First-principles data

Formula  Symmetry  Theory  Result
In7SrK2  Cmcm, orthorhombic  r2SCAN  cell volume V 1208 Å³; number of atoms in the cell 40; volume per atom 30.20 Å³
Hg3S2Te  Imm2, orthorhombic  r2SCAN  cell volume V (Z = 2) 347.1 Å³
SnAgBa  P4/nmm, tetragonal  PBEsol  cell volume V 181.4 Å³; number of formula units Z 2
BaS2  I4/mcm, tetragonal  LDA  cell volume V (Z = 4) 310.5 Å³
Sn2CGe  P-6m2, hexagonal  LDA  cell volume V (Z = 1) 87.68 Å³; volume per atom 21.92 Å³
ThAsPo2  Cmcm, orthorhombic  r²SCAN+rVV10  cell volume V (16 atoms) 495.5 Å³
FeMnGdO5  Pbam, orthorhombic  r2SCAN  cell volume V (Z = 4) 359.0 Å³
Bi2CaCu2Na2  R-3m, rhombohedral  SCAN+rVV10  cell volume V (hexagonal axes) 503.3 Å³; number of atoms in the cell 21
CrSb2  C2/c  r2SCAN  cell volume V (Z = 4) 305.9 Å³
Al4PAs2Sb  Pmm2  PET-MAD-S 1.6 (machine-learned potential)  cell volume V 190.3 Å³; number of atoms in the cell 8
Ni9Co2As  P4/mmm, tetragonal  CHGNet 0.3.0 (machine-learned potential)  cell volume V 132.5 Å³; number of formula units Z 1
Ni3ScB2  P6/mmm, hexagonal  PBEsol  cell volume V 61.19 Å³; number of atoms in the cell 6
Fe14CoNi  Cmmm  EAM (force field)  cell volume V 373.6 Å³; number of formula units Z 2
AlGaHg2  C2/m, monoclinic  PBEsol  cell volume V 160.6 Å³; number of formula units Z 2
Mg5PdSn  P4/mmm  BLYP  cell volume V (7 atoms) 157.0 Å³
AuHf4GeC2  Amm2, orthorhombic  r2SCAN  cell volume V 257.8 Å³; number of atoms in the cell 16
orthorhombic ZnSiN2  Pna21  r2SCAN  cell volume V 164.3 Å³; number of atoms in the cell 16
CuTlTe  P4/nmm, tetragonal  rVV10  cell volume V (6 atoms) 162.5 Å³
BiYO4  I41/amd, tetragonal  PBEsol  cell volume V (24 atoms) 369.8 Å³
In2CuNi5  R-3m, rhombohedral  r2SCAN  cell volume V (hexagonal axes, 24 atoms) 306.4 Å³
CsHS2O7  P-1  SevenNet-0+D3(BJ) (machine-learned potential)  cell volume V 341.4 Å³; number of formula units Z 2
GaRbP  C2/m, monoclinic  HSE06  cell volume V 309.9 Å³; number of formula units Z 4; volume per atom 25.83 Å³
Tb3Fe3Zn  Cmcm  PBE  cell volume V (28 atoms) 543.5 Å³
Ni3Sn  I4/mmm, tetragonal  r2SCAN  cell volume V 201.7 Å³; number of atoms in the cell 16
NiCr2  Fmmm, orthorhombic  mBEEF  cell volume V 128.5 Å³; number of formula units Z 4; volume per atom 10.71 Å³
Al3Ga2BSb2As4  Cm, monoclinic  MACE-MPA-0 (machine-learned potential)  cell volume V 569.4 Å³; number of formula units Z 2; volume per atom 23.73 Å³
BeTe  F-43m, cubic  r2SCAN  cell volume V (Z = 4) 181.1 Å³; volume per atom 22.64 Å³
W2TaMo  P4mm, tetragonal  optB88-vdW  cell volume V (4 atoms) 65.92 Å³
BAl3N2As2  Cm, monoclinic  r2SCAN  cell volume V (16 atoms) 223.2 Å³; volume per atom 13.95 Å³
TiPb3F10  Pmmm, orthorhombic  LDA  cell volume V 179.2 Å³; number of atoms in the cell 14; volume per atom 12.80 Å³
Tc2C  P-31m  r2SCAN  cell volume V 105.0 Å³; number of atoms in the cell 9
NbTa7C4  Pm, monoclinic  PBEsol  cell volume V 163.3 Å³; number of formula units Z 1